Computed values

triclinic RbMnP2O8 [P-1] | HSE06 | sizes of the largest moments within atomic spheres (Mn): 2.61 μB | sizes of the largest moments within atomic spheres (O): 0.27 μB
monoclinic Co2P5O16 [P2/c] | HSE06 | sizes of the largest moments within atomic spheres (O): 0.27 μB | sizes of the largest moments within atomic spheres (Co): 0.12 μB
monoclinic Ba5As2 [C2/c] | HSE06 | sizes of the largest moments within atomic spheres (Ba): 0.14 μB
monoclinic Cr2FeBi3O12 [C2/c] | HSE06 | sizes of the largest moments within atomic spheres (Fe): 3.90 μB | sizes of the largest moments within atomic spheres (O): 0.13 μB
monoclinic TiMgRbBr6 [C2/c] | HSE06 | sizes of the largest moments within atomic spheres (Ti): 0.87 μB
trigonal InCeCaCl6 [P-31c] | HSE06 | sizes of the largest moments within atomic spheres (Ce): 0.98 μB
rhombohedral Co2PbKCl8 [R-3] | HSE06 | sizes of the largest moments within atomic spheres (Co): 2.63 μB | sizes of the largest moments within atomic spheres (Cl): 0.12 μB | sizes of the largest moments within atomic spheres (Pb): 0.12 μB
triclinic C4H12Cu3Mo2N2O10 [P-1] | HSE06 | sizes of the largest moments within atomic spheres (Cu): 0.75 μB
orthorhombic AgTl2Br3Cl [Amm2] | HSE06 | sizes of the largest moments within atomic spheres (Ag): 0.31 μB | sizes of the largest moments within atomic spheres (Br): 0.14 μB | sizes of the largest moments within atomic spheres (Cl): 0.10 μB
monoclinic Co2CdBr6 [C2/m] | HSE06 | sizes of the largest moments within atomic spheres (Co): 2.61 μB
cubic Ni4MgNdH7 [F-43m] | HSE06 (remark: 4f moments left out) | sizes of the largest moments within atomic spheres (Ni): 0.66 μB
orthorhombic Co2C [Pnnm] | HSE06 | sizes of the largest moments within atomic spheres (Co): 1.07 μB
triclinic C4N5S3 [P-1] | HSE06 | sizes of the largest moments within atomic spheres (N): 0.26 μB
tetragonal Ir3CoCa2Ge4 [P-4m2] | HSE06 | sizes of the largest moments within atomic spheres (Co): 1.72 μB
monoclinic MgCuNa2F6 [P21/c] | HSE06 | sizes of the largest moments within atomic spheres (Cu): 0.84 μB
monoclinic OsPdBa2O6 [C2/m] | HSE06 | sizes of the largest moments within atomic spheres (Os): 0.87 μB | sizes of the largest moments within atomic spheres (O): 0.20 μB
tetragonal UYRa2O6 [I4/m] | HSE06 | sizes of the largest moments within atomic spheres (U): 0.88 μB
monoclinic UTh2La3N6 [C2/m] | HSE06 | sizes of the largest moments within atomic spheres (U): 0.94 μB
rhombohedral V2CSe2 [R-3m] | HSE06 | sizes of the largest moments within atomic spheres (V): 0.53 μB
triclinic Pa5Sr5O18 [P-1] | HSE06 | sizes of the largest moments within atomic spheres (O): 0.30 μB | sizes of the largest moments within atomic spheres (Pa): 0.11 μB
cubic Mn4Be3Si3O12Te [P-43n] | HSE06 | sizes of the largest moments within atomic spheres (Mn): 4.13 μB
CsLiNbF6 [P312] | HSE06 | sizes of the largest moments within atomic spheres (Nb): 0.50 μB
orthorhombic CrBaRbF6 [Imma] | HSE06 | sizes of the largest moments within atomic spheres (Cr): 2.41 μB
rhombohedral NiOHCl [R3m] | HSE06 | sizes of the largest moments within atomic spheres (Ni): 1.70 μB | sizes of the largest moments within atomic spheres (Cl): 0.12 μB